Computed values

DFT (r2SCAN) gives GdPtSn in No. 189 (remark: metallic, and in good metals electrons carry most of the heat) a B/G of 2.05, a longitudinal elastic wave velocity (v_l) of 4.02 km/s, a v_t of 2.18 km/s, an average sound speed v_avg of 2.44 km/s, a θ_D of 259 K and a minimum lattice thermal conductivity κ_min of 0.59 W/(m K). DFT (r2SCAN) gives Ti2Sn3O10 in Cmm2 a barrier height for polarisation switching, upper bound of 413 meV per atom and a nonpolar reference energy per atom above the polar state of 340 meV per atom.